WTi2S2Te4 (P3m1), on the lattice of WMo2S2Te4 / r2SCAN+D3(BJ) / mean nearest-neighbor separation: 2.638 Å / avg. NN distance at the Ti site (6 neighbors): 2.728 Å
GeMg3O8Sn4 (Pm), at a pressure of 1.5 GPa / rev-vdW-DF2 / unit cell dimension a: 6.215 Å / unit cell dimension b: 3.371 Å / unit cell dimension c: 11.96 Å / mass per unit volume: 4.965 g cm⁻³ / mean nearest-neighbor separation: 2.034 Å / minimum first-shell distance around Mg: 1.930 Å
Ag3LaNi2 (P6/mmm) / HSE03+SOC / density of states within about 0.2 eV of the Fermi energy: 0.320 states/eV per atom
Li2N2U (P-3m1) / PBEsol / unit cell dimension a: 3.449 Å / unit cell dimension c: 5.480 Å
Ag2Mg3Y2 (C2/m) / r2SCAN / bare Drude plasma energy: 3.98 eV / smallest principal value of unscreened ħω_p: 2.85 eV / lowest plasmon energy ħω_pl: 11.03 eV / −Re(ε)/Im(ε) at a wavelength of 633 nm: 0.61 / solar absorptance αs (opaque): 34 % / visible light transmission (VLT) through a 10 nm film: 32 %
cubic Cs2SnCl6 (111) with a rhombohedral Y2C (0001) overlayer / r2SCAN+rVV10 (remark: this method failed a lab check: work of separation) / work of separation W_sep: 2.58 J/m2
Ga6Se (R-3m) / r2SCAN / theoretical minimum direct band gap: 1.01 eV
GeSe2 (Fdd2) / r2SCAN / non-SOC r2SCAN band gap: 1.85 eV [measured: GeSe2 (amorphous, glass): optical gap 2.24 eV (approximate)]
BiNiPd (P-62m) / optPBE-vdW / average volume per atom: 18.5 A^3/atom
CuGaSeTe (Cc) / HSE06 + SOC / Seebeck coefficient S of the undoped material in its most conductive direction at 900 K: -455 μV/K / zero-doping Seebeck coefficient at 900 K in the second most conductive principal direction: -459 μV/K / 900 K undoped thermopower along the axis of third-highest σ: -420 μV/K
AsAu2Ca2Sb (P3m1) / WC / density of states within about 0.4 eV of the Fermi energy: 0.130 states/eV per atom
O4PtZr (I41md) / PBEsol (remark: without LO-TO splitting) / top zone-centre optical mode: 753 1/cm
CoTiNbO6 (P42nm) / r2SCAN+U / electron effective mass: 1.10 m_e
AgBiF2S (Cmcm) / r2SCAN / ε∞: 4.92 / ionic dielectric constant: 53.7 / index of refraction: 2.22 / optical birefringence: 0.174 / reflectance R (hν < Eg): 0.143 / electronic part of the polarisability (αel): 13.3 Å³ per formula unit
Ir5TiV4 (Pmma) / r2SCAN / net spin moment with SOC: 0.73 μB per formula unit
Ba2ZrSnO6 (Fm-3m), at 300 K / r2SCAN / lattice thermal conductivity (kL): 8.7 W/mK / isotopically pure lattice thermal conductivity: 8.8 W/mK / polycrystalline lattice thermal conductivity (100 nm grain size): 6.2 W/mK / phonon thermal diffusivity: 3.7 mm²/s / volumetric heat capacity at constant volume: 2.36 MJ/(m³ K) / anharmonic linewidth/frequency (heat-capacity-weighted, %): 1.8
orthorhombic O3PbZr, (001)-oriented surface, 2 O termination above 2 Zr, from the bulk band edges / HSE06 / surface electron affinity (EA): 1.83 eV
BiF8MoNa2 (P2/m) / r2SCAN+U / dNN(Mo–F): 2.05 Å / dNN(Na–F): 2.28 Å / dNN(Bi–F): 2.31 Å
O8Ru3 (Pmna) / PBEsol+DMFT at 600 K / magnetic-ion PDOS normalized to the total DOS at the poorer DMFT gap edge (0 when the gap is absent or determined by a wide band): 0.00 %
BaHfO6SnSr (F-43m) / r2SCAN / C11: 323 GPa / C12: 92.0 GPa / C44: 95.6 GPa
Cs2Y2PaSe6 (C2/m), at 300 K / r2SCAN+rVV10 / Λ_median of heat-carrying phonons: 15 nm / median vg of heat-carrying phonons: 1.6 km/s / thermal-conductivity-weighted median phonon lifetime: 10 ps
MgPd14V (P4/mmm), neutral Vac_Pd (site 2 of 5), 32-atom supercell, elemental reference states / PBEsol / energy of formation: 1.29 eV
Ba3Ga4Zn2 (P-6m2) / r2SCAN+rVV10 / bulk modulus: 41 GPa
Sc6Ni2Ag (Immm) / r2SCAN / ρλ product along the least favorable axis: 42.3 ×10⁻¹⁶ Ω m²
Cs6Po2Se (Immm) / r2SCAN+rVV10 / enthalpy of formation: -1.17 eV/atom
Al2CdN4Si (Cmc21) / HSE06 / enthalpy of formation: -0.96 eV/atom
tellurite (O2Te) / r2SCAN+rVV10 / m*e (∥ layers): 0.47 m_e / electron DOS effective mass: 0.58 m_e / CB effective density of states at 300 K: 1.1e+19 per cm³ / spacing of the two lowest CBs: 0.47 eV / hole mass: 1.1 m_e / hole mass mh along the layers: 0.85 m_e
Ba2GaSn3 (Cm) / r2SCAN / bare plasma frequency ωpl: 2.91 eV / Fermi velocity vF (rms): 5.09 ×10⁵ m/s / electrical resistivity times electron MFP: 30.6 ×10⁻¹⁶ Ω m² / minimum plasma frequency: 2.64 eV / largest principal plasma frequency: 3.05 eV / product of resistivity and electron mean free path along the most favourable axis: 27.8 ×10⁻¹⁶ Ω m²
CaO4S (P6222) / r2SCAN / electric field gradient (EFG) Vzz at calcium nuclei: -2.80 ×10²¹ V/m² / asymmetry parameter of the electric field gradient at Ca: 0.01 / magnitude of CQ(Ca): 2.76 MHz / highest zero-field quadrupole resonance frequency of the Ca nuclei: 0.591 MHz / electric field gradient (EFG) Vzz at sulfur nuclei: 0.26 ×10²¹ V/m² / asymmetry parameter of the electric field gradient at S: 0.78
AlGaPoS4 (I-4) / r2SCAN / electron effective mass: 0.46 m_e
Al4O8Ti (C2/m), Al_i, at the defect's most favorable μ limit / r2SCAN with HSE06 band edges (remark: further charges may be stable) / defect formation energy E^f for a mid-gap Fermi level: -2.25 eV
Pt2S3Se5W2 (Pm) / LDA / average volume per atom: 18.9 A^3/atom